First-principles data

- NbCsO3 (space group R-3): r²SCAN+rVV10 total magnetic moment per formula unit 0.00 μB
- Ni2KCs2F9 (space group P63/mmc): DFT (r2SCAN) (remark: another spin order may be lower) total magnetic moment per formula unit 6.01 μB
- MnSc (space group P4/mmm): DFT (r2SCAN) (remark: the magnetic order is undecided) total magnetic moment per formula unit 0.00 μB
- Al3InZn2Se8 (space group P1): r²SCAN+rVV10 total magnetic moment per formula unit 0.00 μB